Computed values

Q: What does r²SCAN give for tetragonal InLa₂Zn₇ in P-4m2?
A: The ħω_p is 4.6 eV, the rms electron speed at E_F is 0.52 ×10⁶ m/s, the logarithmic average phonon frequency ω_log is 9.9 meV, the Allen–Dynes root-mean-square phonon frequency ω_2 is 12 meV, the λ⟨ω²⟩ is 100 meV² and the phonon energy ħω where cumulative λ(ω) reaches λ/2 is 10 meV.

Task: estimate the r2SCAN+rVV10 result for monoclinic CLaY in C2/m.
Answer: V_zz(La) -10.4 ×10²¹ V/m², electric field gradient asymmetry η at the lanthanum nucleus 0.72, La quadrupolar coupling magnitude 52.0 MHz, highest nuclear quadrupole resonance frequency of lanthanum 10.5 MHz, V_zz(Y) 2.84 ×10²¹ V/m² and electric field gradient asymmetry η at the yttrium nucleus 0.74

Q: What does r²SCAN give for PdPt6Cu in Fm-3m?
A: The K_0 is 250 GPa.

Q: What does PBEsol give for MnFeGe in Pmmn (at 8 GPa)?
A: The electronic density of states near the Fermi level (within about 0.2 eV) is 0.626 states/eV per atom, the spin polarisation near the Fermi level is -30.35 % and the highest spin magnetic moment among all atomic sites is 2.577 μB.